r2SCAN, with a whole hole predicts that Bi2SiO5 (Cmc21) (element: O, hole: whole) has a first-inflection energy of the oxygen K absorption edge with a full 1s core hole of 532.1 eV, an O K-edge first-peak energy with a full core hole of 532.7 eV, an O K-edge XANES first-peak cross section (full core hole) of 1.065 Mb and an O K-edge XANES main peak position with a full core hole of 532.7 eV.